Within DFT-r2SCAN, LuZrHgTl₅ in P4/mmm, no. 123 is found to have an average volume per atom of 24.5 Å³ per atom.
Li₂UBr₆ in P-31c, no. 163 was studied in LDA+U (remark: not the ground state), where its harmonic average of the effective mass of holes over crystal directions equals 1.046 m_0 and its maximum site-projected spin moment equals 1.937 μ_B.